r2SCAN+rVV10 gives Ni(SCN)₂ in No. 12 (300 K) a ρc_v of 1.95 MJ/(m³ K).